Computed values

Calculations on CsKAg2Te2 (P-3m1) with r2SCAN+rVV10 yield a rigidity modulus of 17 GPa and an E of 41 GPa.
Calculations on V2CrMn3 (P4/mmm) with r2SCAN yield a rigidity modulus of 86.3 GPa, an E of 198 GPa, a Poisson ratio of 0.15, a theoretical density of 6.45 g/cm3, a bulk modulus −V(∂P/∂V) of 93.3 GPa and an elastic anisotropy index Aᵁ of 0.00.